Computed values

HfNbAg in P4/nmm by r²SCAN => cell volume V (6 atoms) 113.1 Å³, volume per atom 18.86 Å³
Ba2NbMoO6 in Fm-3m by r2SCAN+U => cell volume (40 atoms) 557.2 Å³
Be$_{3}$CuO$_{4}$ in Amm2 by GGA-PBE => volume of the unit cell (Z = 2) 135.7 Å³
ordered In$_{0.5}$GaAl$_{0.5}$Se$_{3}$ in R3 by GGA-PBEsol => unit cell volume (hexagonal axes) 659.9 Å³, number of atoms in the cell 30, volume per atom 22.00 Å³